DFT results

ordered BaAg2Sn0.5Ge1.5 [P-4m2, #115] | r2SCAN | barium 5d density of states at the Fermi energy per eV per barium atom: 0.45 | silver 4d density of states at the Fermi energy per eV per silver atom: 0.096 | tin 5s density of states at the Fermi energy per eV per tin atom: 0.072 | tin 5p density of states at the Fermi energy per eV per tin atom: 0.48 | germanium 4s density of states at the Fermi energy per eV per germanium atom: 0.047 | germanium 4p density of states at the Fermi energy per eV per germanium atom: 0.68
PtInSn [F-43m] | r2SCAN | platinum 5d density of states at the Fermi energy per eV per platinum atom: 0.14 | indium 5s density of states at the Fermi energy per eV per indium atom: 0.046 | indium 5p density of states at the Fermi energy per eV per indium atom: 0.24 | tin 5s density of states at the Fermi energy per eV per tin atom: 0.041 | tin 5p density of states at the Fermi energy per eV per tin atom: 0.36
Ga2Ag2Mg [R-3m, #166] | r2SCAN | silver 4d density of states at the Fermi energy per eV per silver atom: 0.056 | gallium 4s density of states at the Fermi energy per eV per gallium atom: 0.12 | gallium 4p density of states at the Fermi energy per eV per gallium atom: 0.39
CuNiLaGe2 [P4/nmm, #129] | r2SCAN | lanthanum 5d density of states at the Fermi energy per eV per lanthanum atom: 0.46 | lanthanum 4f density of states at the Fermi energy per eV per lanthanum atom: 0.087 | nickel 3d density of states at the Fermi energy per eV per nickel atom: 0.47 | copper 3d density of states at the Fermi energy per eV per copper atom: 0.11 | germanium 4s density of states at the Fermi energy per eV per germanium atom: 0.042 | germanium 4p density of states at the Fermi energy per eV per germanium atom: 0.32
Sn4Pb3Ce3 [Cmmm, #65] | r2SCAN | cerium 5d density of states at the Fermi energy per eV per cerium atom: 0.36 | cerium 4f density of states at the Fermi energy per eV per cerium atom: 0.61 | lead 6s density of states at the Fermi energy per eV per lead atom: 0.045 | lead 6p density of states at the Fermi energy per eV per lead atom: 0.34 | tin 5s density of states at the Fermi energy per eV per tin atom: 0.036 | tin 5p density of states at the Fermi energy per eV per tin atom: 0.30
Pa7Te [Fm-3m, #225] | r2SCAN | protactinium 6d density of states at the Fermi energy per eV per protactinium atom: 0.34 | protactinium 5f density of states at the Fermi energy per eV per protactinium atom: 1.22 | tellurium 5s density of states at the Fermi energy per eV per tellurium atom: 0.014 | tellurium 5p density of states at the Fermi energy per eV per tellurium atom: 0.073
Ir2TiZrLa [I-4m2, #119] | r2SCAN | lanthanum 5d density of states at the Fermi energy per eV per lanthanum atom: 1.02 | lanthanum 4f density of states at the Fermi energy per eV per lanthanum atom: 0.075 | zirconium 4d density of states at the Fermi energy per eV per zirconium atom: 0.82 | titanium 3d density of states at the Fermi energy per eV per titanium atom: 1.07 | iridium 5d density of states at the Fermi energy per eV per iridium atom: 0.21
Pt8Pd2Ru [C2/m, #12] | r2SCAN | ruthenium 4d density of states at the Fermi energy per eV per ruthenium atom: 1.52 | palladium 4d density of states at the Fermi energy per eV per palladium atom: 1.01 | platinum 5d density of states at the Fermi energy per eV per platinum atom: 1.17